DFT results

BaGeS3 [P2_1/c, monoclinic]
functional: r²SCAN+rVV10
volume per atom: 24.9 Å³/atom

Sc4NBrCl4 [C2/m, monoclinic]
functional: DFT-r2SCAN
DOS at EF: 0.067 per eV per atom